- AlPd$_{7}$ (space group Fm-3m): GFN1-xTB (tight binding) conventional cell volume 493.3 Å³, number of atoms in the cell 32
- β-zirconium monosilicide (space group Cmcm): DFT (PBE) volume of the unit cell (8 atoms) 141.6 Å³
- Ga$_{4}$NaBr$_{5}$ (space group Cmcm): r²SCAN+rVV10 unit cell volume (Z = 4) 1079 Å³
- InIr$_{2}$Zr (space group P4/mmm): vdW-DF3-opt1 unit cell volume 67.89 Å³, number of formula units Z 1
- Al$_{2}$ScLa (space group Fm-3m): DFT (r2SCAN) conventional cell volume (16 atoms) 372.5 Å³
- Au$_{3}$Mg (space group I4/mmm): DFT (r2SCAN) conventional cell volume (16 atoms) 276.3 Å³
- GaBN$_{2}$ (space group P-4m2): DFT (PBEsol) unit cell volume (Z = 1) 33.43 Å³
- barium zincate (space group R-3m): rSCAN cell volume (hexagonal axes) 268.6 Å³, number of atoms in the cell 12
- potassium cyanide (space group Pmmn): BLYP cell volume V (Z = 2) 147.0 Å³
- Pd$_{6}$Ti$_{2}$HfMg$_{3}$ (space group Cmmm): DFT (PBEsol) volume of the unit cell (24 atoms) 387.4 Å³, volume per atom 16.14 Å³
- 4H-tin disulfide: PBE+D3(BJ) unit-cell volume 135.8 Å³, number of formula units Z 2, volume per atom 22.63 Å³
- Nb$_{3}$Ba$_{4}$LiO$_{12}$ (space group Im-3m): hybrid DFT (HSE06) unit cell volume (40 atoms) 550.9 Å³
- Mg2Sc2Zr6C3N7 (space group Cmmm): DFT (LDA) cell volume (Z = 2) 460.0 Å³
- BaScAuTe3 (space group Cmcm): hybrid DFT (HSE06) volume of the unit cell (Z = 4) 730.4 Å³, volume per atom 30.43 Å³
- ScAlN2 (space group P4/mmm): DFT (PBEsol) volume of the unit cell 39.66 Å³, number of formula units Z 1, volume per atom 9.915 Å³
- α-zirconium (space group P6$_{3}$/mmc): SevenNet-0 (machine-learned potential) unit cell volume 46.95 Å³, number of atoms in the cell 2